First-principles data

r2SCAN meta-GGA run on monoclinic LiCaMgSiN3 in No. 12, calculated at 600 K finished: a-axis lattice thermal conductivity of a single 100 nm grain = 3.1 W/(m K), lattice thermal conductivity κL of an individual 100 nm crystallite along the b axis = 2.6 W/(m K), κL ∥ c (within one 100 nm grain) = 3.0 W/(m K)
r2SCAN+rVV10 run on hexagonal WSe2 in No. 187, calculated at 300 K finished: a-axis lattice thermal conductivity of a single 100 nm grain = 23 W/(m K), lattice thermal conductivity κL of an individual 100 nm crystallite along the b axis = 23 W/(m K), κL ∥ c (within one 100 nm grain) = 0.47 W/(m K)
r2SCAN+rVV10 run on RbAgTe in P63/mmc, at 300 K finished: a-axis lattice thermal conductivity of a single 100 nm grain = 1.3 W/(m K), lattice thermal conductivity κL of an individual 100 nm crystallite along the b axis = 1.3 W/(m K), κL ∥ c (within one 100 nm grain) = 0.60 W/(m K)
r2SCAN meta-GGA run on huntite-type YbAl3(BO3)4, calculated at 300 K finished: a-axis lattice thermal conductivity of a single 100 nm grain = 5.0 W/(m K), lattice thermal conductivity κL of an individual 100 nm crystallite along the b axis = 5.0 W/(m K), κL ∥ c (within one 100 nm grain) = 5.5 W/(m K)
r2SCAN meta-GGA run on orthorhombic PtSiSb in No. 61, calculated at 300 K finished: a-axis lattice thermal conductivity of a single 100 nm grain = 9.4 W/(m K), lattice thermal conductivity κL of an individual 100 nm crystallite along the b axis = 6.6 W/(m K), κL ∥ c (within one 100 nm grain) = 5.3 W/(m K)
r2SCAN meta-GGA run on orthorhombic Bi2CuIrO8 in No. 65, calculated at 300 K (remark: metallic, and in good metals electrons carry most of the heat; the lattice part leaves out scattering by electrons, so may be too high) finished: a-axis lattice thermal conductivity of a single 100 nm grain = 4.9 W/(m K), lattice thermal conductivity κL of an individual 100 nm crystallite along the b axis = 5.2 W/(m K), κL ∥ c (within one 100 nm grain) = 4.1 W/(m K)
r2SCAN+rVV10 run on K2VAs2 in Ibam, at 600 K finished: a-axis lattice thermal conductivity of a single 100 nm grain = 0.52 W/(m K), lattice thermal conductivity κL of an individual 100 nm crystallite along the b axis = 0.46 W/(m K), κL ∥ c (within one 100 nm grain) = 1.9 W/(m K)
r2SCAN meta-GGA run on tetragonal Cd5OS4 in No. 119, calculated at 300 K finished: a-axis lattice thermal conductivity of a single 100 nm grain = 4.1 W/(m K), lattice thermal conductivity κL of an individual 100 nm crystallite along the b axis = 4.1 W/(m K), κL ∥ c (within one 100 nm grain) = 2.0 W/(m K)
r2SCAN+rVV10 run on chalcopyrite CdSiSb2, calculated at 600 K finished: a-axis lattice thermal conductivity of a single 100 nm grain = 1.6 W/(m K), lattice thermal conductivity κL of an individual 100 nm crystallite along the b axis = 1.6 W/(m K), κL ∥ c (within one 100 nm grain) = 1.2 W/(m K)